First-principles data

compound & space group & case & method & remark & result & measured \\
\hline
NaAs$_3$O$_4$Br$_2$ & Amm2 & - & HSE06 & - & theoretical energy gap 2.03 eV & - \\
orthorhombic strontium zirconate & Pnma & Sr-site La ($\mathrm{La_{Sr}}$), under the most favorable growth conditions for the defect & r2SCAN with HSE06 band edges & further charges may be stable & defect formation energy at the valence band maximum (q = +1) -4.68 eV; defect formation energy at the valence band maximum (q = 0) 0.47 eV & - \\
crystalline Ta$_3$ZrN$_4$/HfO$_2$ gate stack & - & - & r²SCAN & a learned potential made the glass & workfunction of the detached gate metal 4.631 eV; work of separation W$_{sep}$ without relaxation 1.248 J m⁻² & - \\
TaTiVN3 & P-6 & - & SevenNet-0 (machine-learned potential) & - & lowest optical-branch frequency at the BZ center (negative for an imaginary mode) 92.29 cm^-1 & - \\
SrLa2Se3 & Immm & - & r2SCAN+rVV10 & - & CIELAB lightness L* 50; a* 1; colour coordinate b* 29; CIELAB chroma C* 29 & - \\
CsYCdCl$_6$ & P312 & - & r2SCAN with spin–orbit coupling & - & SOC-induced valence-band spin splitting 17 meV; k-linear spin-splitting coefficient of the valence band 0.13 eV Å; conduction-band spin splitting 0.00 meV & - \\
cubic perovskite rubidium magnesium fluoride & Pm$\bar{3}$m & - & HSE06 & - & high-frequency dielectric constant ε$_∞$ 2.11; index of refraction (n) 1.45; birefringence magnitude 0.000; below-gap reflectance 0.034; electronic polarisability 4.31 Å³ per formula unit & - \\
SrMg$_2$Sb$_2$ & P$\bar{3}$m1 & - & r2SCAN+rVV10 & - & G-modulus 29.7 GPa; Young's modulus E 72.3 GPa; Poisson coefficient 0.22; crystal density 4.20 g cm⁻³; inverse volume compressibility 42.5 GPa; elastic anisotropy (universal index) 0.18 & density = 4.2 g/cm³ (Al2CaSi2 type, X-ray density) \\
Sr$_4$ZnGa$_3$ & Pmm2 & - & r²SCAN & - & convex hull distance ΔE$_{hull}$ 33 meV/atom; cohesive energy 2.55 eV atom⁻¹; crystal density 4.16 g cm⁻³ & - \\
Li$_3$BaMnN$_3$ & R$\bar{3}$ & - & HSE06 & - & theoretical energy gap 2.23 eV & - \\
Zn2SbI & I-42d & - & r²SCAN & - & ΔH$_f$ -0.28 eV atom⁻¹ & - \\
TaV & Cmcm & - & r²SCAN & - & ε$_1$ at 633 nm 7.3; dielectric loss factor ε″ at 633 nm wavelength 40 & - \\